Task: estimate the r²SCAN result for AlInZnTeSe<sub>3</sub> (#1) (remark: signs depend on the cell's orientation).
Answer: frequency-doubling coefficient d<sub>14</sub> 36.8 pm/V, frequency-doubling coefficient d<sub>32</sub> 9.72 pm/V, frequency-doubling coefficient d<sub>11</sub> 8.13 pm/V, frequency-doubling coefficient d<sub>13</sub> 5.79 pm/V, frequency-doubling coefficient d<sub>31</sub> -4.68 pm/V and frequency-doubling coefficient d<sub>22</sub> 4.31 pm/V

Q: What does r²SCAN give for Sm3AgSiS7 (P63) (remark: signs depend on the cell's orientation)?
A: The frequency-doubling coefficient d<sub>33</sub> is -5.75 pm/V and the frequency-doubling coefficient d<sub>31</sub> is -1.50 pm/V.

Q: What does r²SCAN give for GaAg<sub>2</sub>BO<sub>4</sub> (#82) (remark: signs depend on the cell's orientation)?
A: The frequency-doubling coefficient d<sub>14</sub> is -12.6 pm/V and the frequency-doubling coefficient d<sub>31</sub> is -3.07 pm/V.

Q: What does r²SCAN give for GaInZnSeS<sub>3</sub> (#1) (remark: signs depend on the cell's orientation)?
A: The frequency-doubling coefficient d<sub>14</sub> is -20.4 pm/V, the frequency-doubling coefficient d<sub>31</sub> is 4.02 pm/V, the frequency-doubling coefficient d<sub>32</sub> is -3.44 pm/V, the frequency-doubling coefficient d<sub>23</sub> is -2.25 pm/V, the frequency-doubling coefficient d<sub>22</sub> is -1.81 pm/V and the frequency-doubling coefficient d<sub>33</sub> is -1.34 pm/V.

Q: What does r²SCAN give for CdZnSe2 (I-42d) (remark: signs depend on the cell's orientation)?
A: The frequency-doubling coefficient d<sub>14</sub> is 27.6 pm/V.

Task: estimate the r²SCAN result for MgCu<sub>2</sub>SiSe<sub>4</sub> (#121) (remark: signs depend on the cell's orientation).
Answer: frequency-doubling coefficient d<sub>14</sub> -16.4 pm/V

Task: estimate the r²SCAN result for Ag2 Be1 Si1 Te4 (I-4) (remark: signs depend on the cell's orientation).
Answer: frequency-doubling coefficient d<sub>14</sub> 88.8 pm/V and frequency-doubling coefficient d<sub>31</sub> 26.9 pm/V

Q: What does r²SCAN give for MoBi<sub>14</sub>O<sub>24</sub> (#1) (remark: signs depend on the cell's orientation)?
A: The frequency-doubling coefficient d<sub>13</sub> is 0.52 pm/V, the frequency-doubling coefficient d<sub>11</sub> is -0.42 pm/V, the frequency-doubling coefficient d<sub>23</sub> is -0.10 pm/V and the frequency-doubling coefficient d<sub>14</sub> is -0.07 pm/V.